scheelite-type ReKO₄(101) slab, terminated by O over O, Re and O, from the bulk band edges by HSE06 → surface ionization energy 9.96 eV
monoclinic Ga₂Sc₅N₇(100) slab in #12, 9.8 Å film by HSE06 → surface ionization energy 5.47 eV
Sr2Ca(BO3)2 in C2/c, (20-1) surface by r²SCAN → surface ionization energy 5.00 eV
monoclinic HgCN₂(011) slab in #14, terminated by Hg over N, C and N, from the bulk band edges by r2SCAN+rVV10 → surface ionization energy 5.87 eV
Cu2GaAlSe4 in I-4, (101) surface, ending in Se over Al, Se and Ga, from the bulk band edges by HSE06 → surface ionization energy 5.87 eV
CH3NH3AsO2·H2O in P21, (101) surface, ending in H (out of HN) over O, half a plane of H, 2 H, O, 2 H, HN and C, from the bulk band edges by HSE06 → surface ionization energy 5.19 eV
Sr6Y2Al4O15 in C2, (100) surface, ending in O over O and Al, from the bulk band edges by HSE06 → surface ionization energy 7.19 eV
orthorhombic MgSi₂B₁₂(100) slab in #62, terminated by Mg over 2 Si, from the bulk band edges by HSE06 → surface ionization energy 5.61 eV
GeSiC2 in Pmc21, (010) surface by r²SCAN → surface ionization energy 5.41 eV
monoclinic Sr₂CuP₂O₈(201̄) slab in #12, terminated by Sr over O, from the bulk band edges by HSE06 → surface ionization energy 6.07 eV
Ca4Ta2O9 in P21/c, (10-2) surface, ending in 2 O over O, from the bulk band edges by r²SCAN → surface ionization energy 6.64 eV
rhombohedral Sr₆ScGaB₆O₁₈(112̄0) slab in #148, terminated by SrO over Sr, from the bulk band edges by r²SCAN → surface ionization energy 4.31 eV